DFT results

HISS+SOC gives Ru<sub>2</sub>PtAl<sub>3</sub> (Cmmm, No. 65) a density of states N(E) averaged over approximately E<sub>F</sub> ± 0.4 eV of 0.174 states/eV per atom.
r2SCAN+rVV10 predicts that the (10-11) surface of Ba3ScTe5 (P63/mcm) (ending in Ba over Te and, on the other side, ending in ScTe2 over Ba) has a mean specific surface energy of 0.60 J m-2 and an average isotropic surface stress (positive = tensile) of 0.4 N/m.
r2SCAN+rVV10 predicts that AgPbCl<sub>3</sub> (Cm, No. 8) has an Ag 4d PDOS per atom integrated over occupied states of 9.9, an occupied Ag 4d band centre relative to the VBM of -1.82 eV, a Pb 6s PDOS per atom integrated over occupied states of 2.0, an occupied Pb 6s band centre relative to the VBM of -6.62 eV, a Pb 6p PDOS per atom integrated over occupied states of 1.3 and a Cl 3p PDOS per atom integrated over occupied states of 5.5.
r2SCAN+rVV10 gives PbCdIn<sub>2</sub>Br<sub>6</sub> (P4mm, No. 99) an E above hull of 105 meV atom⁻¹, a cohesive energy E<sub>c</sub> of 2.69 eV atom⁻¹, a mass density of 4.69 g/cm3 and a formation energy per atom including spin-orbit coupling of -0.794 eV atom⁻¹.
r2SCAN gives Mn<sub>4</sub>CoNi<sub>15</sub> (P4/mmm, No. 123) a unit-cell parameter a of 3.534 angstrom and a c-axis length of 17.73 angstrom.
r2SCAN gives K<sub>4</sub>Mo<sub>3</sub>O<sub>7</sub>(O<sub>2</sub>)<sub>4</sub>·2H<sub>2</sub>O (P-1, No. 2) a first-neighbor distance r(O–H) of 0.97 angstrom, a first-neighbor distance r(O–O) of 1.45 angstrom, a first-neighbor distance r(Mo–O) of 1.70 angstrom and a first-neighbor distance r(K–O) of 2.67 angstrom.
r2SCAN predicts that YSc (Pmma, No. 51) has a R(450 nm) of 58 %, a R(550 nm) of 53 %, a R(633 nm) of 54 % and a R(650 nm) of 53 %.
r2SCAN+rVV10 predicts that BaAgSb (I4<sub>1</sub>md, No. 109) has a ΔH<sub>f</sub> of -0.88 eV atom⁻¹.
PBEsol, with the gap widened to HSE06's predicts that Mg<sub>2</sub>ZnP<sub>2</sub> (P3m1, No. 156) has an ε<sub>∞</sub> (scissor-corrected to the HSE06 gap) of 9.8 and a static dielectric constant with the band gap corrected to the HSE06 value of 25.4.
PBEsol gives HfNb<sub>5</sub>InSb (Pmm2, No. 25) a theoretical bandgap energy of 0.00 eV.
HSE06 gives (O<sub>2</sub>)BiF<sub>6</sub> (P-1, No. 2) a theoretical direct gap E<sub>g</sub>^dir of 2.96 eV and a theoretical band gap including spin-orbit coupling of 2.96 eV.
r2SCAN predicts that a (010)-oriented CuS<sub>2</sub> surface (Pnnm, No. 58) (S termination above Cu) has a specific surface energy of 0.29 J m-2.
r2SCAN+rVV10 gives Cs<sub>2</sub>CdO<sub>2</sub> (C2/m, No. 12) a first-neighbor distance r(Cd–O) of 2.01 angstrom and a first-neighbor distance r(Cs–O) of 2.83 angstrom.
r2SCAN predicts that Zn<sub>2</sub>In<sub>2</sub>Bi (P4/mbm, No. 127) has a lightness in the CIE L*a*b* color space of 93, a colour parameter a* of 0.00, a b* coordinate in CIELAB colour space of 1 and a C* of 1.
r2SCAN+U gives Cu<sub>3</sub>Ga<sub>2</sub>(SeO<sub>3</sub>)<sub>6</sub> (P2<sub>1</sub>/c, No. 14) a net magnetization of 0.00 μ_B/atom.
r2SCAN+rVV10 gives C<sub>14</sub>H<sub>20</sub>N<sub>2</sub>NiO<sub>8</sub>S<sub>2</sub> (P-1, No. 2) a m<sub>h</sub>* (∥ a) of 4.5 mₑ.